DFT results

compound  symmetry  theory  reflectivity for light of wavelength 450 nm [%]  reflectivity for light of wavelength 550 nm [%]  reflectivity for light of wavelength 633 nm [%]  reflectivity for light of wavelength 650 nm [%]
Y6AgZn5  Cmmm  r²SCAN  46  47  49  49
PuPd  Pnma  r²SCAN  47  53  54  55
Hf2TaAl  P4/mmm  r²SCAN  55  54  55  56
MnGa2AsO8  Cmmm  r2SCAN+U  20  17  13  13
LaRhPd2Al4  R-3m  r²SCAN  40  49  54  55
Pd3AgBi  P21/m  r²SCAN  50  58  62  62
CaYCuAg  F-43m  r²SCAN  34  45  41  44
Y5Au4Al  P4/mmm  r²SCAN  42  48  53  54
PtAg3  C2/m  r²SCAN  54  57  61  62
Ba3Ti2O6  I4/mmm  r2SCAN+U  14  15  14  13
FePt5Cu2  I4/mmm  r²SCAN  64  69  68  68
ScRhIn2  Cmcm  r²SCAN  56  55  54  55
Pd3Ag2Au  P21/m  r²SCAN  52  57  61  61
MgPd4P2  Cmmm  r²SCAN  49  48  57  58
Zr6Sb2As  Amm2  r²SCAN  40  56  62  61
Pd5InP  P4/mmm  r²SCAN  59  63  61  62